r2SCAN+rVV10 gives amorphous Hf<sub>0.58</sub>Al<sub>0.42</sub>O<sub>0.99</sub>N<sub>0.533</sub> (remark: a learned potential made the glass) a κ<sub>min</sub> (Cahill-Pohl, 300 K) of 1.0 W/(m·K), a high-T Cahill-Watson-Pohl minimum thermal conductivity of 1.2 W/(m·K), a longitudinal sound speed c<sub>L</sub> of 5.46 km s⁻¹ and a v<sub>T</sub> of 2.93 km s⁻¹.